compound & symmetry & system & method & remark & result \\
\hline
Pt$_{4}$NbS$_{6}$Se$_{4}$ & P3m1 & +2.4% strain along the [11$\bar{2}$0] axis, no transverse cell relaxation & PBEsol+DMFT & - & largest lasting magnetic moment of any d shell in the paramagnetic regime 0.277 μB; maximum short-time (τ = 0) d-shell moment 1.708 μB; quasiparticle mass enhancement 1.188 \\
ordered Mg$_{0.75}$Cd$_{0.25}$S & P$\bar{4}$3m & - & LDA & - & formation energy -1.31 eV per atom \\
chalcopyrite SnCdAs$_{2}$ & - & - & optB86b-vdW & - & elastic tensor component C$_{33}$ 68.9 GPa; elastic tensor component C$_{44}$ 31.0 GPa; elastic tensor component C$_{66}$ 30.5 GPa \\
Ba4TiN4 & P-1 & Fe on Ti's site, in equilibrium with the phases into which the crystal would decompose & r2SCAN with HSE06 band edges & further charges may be stable & E$_{form}$ at the VBM (q = 0) 1.66 eV; E$_{form}$ at the VBM (q = -1) 2.78 eV; E$_{form}$ at the VBM (q = -2) 5.27 eV \\
ZrRaO$_{3}$ & Pm$\bar{3}$m & - & r2SCAN & - & total (electronic + ionic) dielectric constant 48.1 \\
a-HfSiO$_{4}$ & - & gadolinium on the hafnium site (Gd$_\text{Hf}$), site-to-site average & HSE06 & this method missed its lab check; a learned potential made the glass & 0 → -1 charge transition level above the valence band top, atoms fixed in the relaxed structure of charge state 0 2.98 eV; vertical transition level (0 → -1), depth below the conduction band minimum 2.95 eV \\
VReBe4 & F-43m & - & r2SCAN & - & current spin polarisation (positive for majority spin) 0.00 %; minimum plasma frequency over all directions 1.92 eV; plasma frequency maximized over polarization directions 1.92 eV; ρλ 54.7 10⁻¹⁶ Ω m²; ρ × λ (best axis) 54.7 10⁻¹⁶ Ω m²; product of bulk resistivity and mean free path along the least favourable axis 54.7 10⁻¹⁶ Ω m² \\
Li4Ta7PoO22 & P1 & - & r2SCANh & - & calculated energy gap including spin-orbit interaction 1.53 eV; theoretical density 7.41 g cm⁻³; energy above the convex hull of competing phases 59 meV/atom \\